DFT results

formula & symmetry & method & result \\
\hline
Cs3TeI & R3c & DFT (r2SCAN) & cell volume V (hexagonal axes) 2066 Å³; number of formula units Z 6 \\
Sc$_2$Bi$_3$Sb$_3$S$_{12}$ & R3 & DFT-PBEsol & unit cell volume (hexagonal axes) 1514 Å³; number of formula units Z 3 \\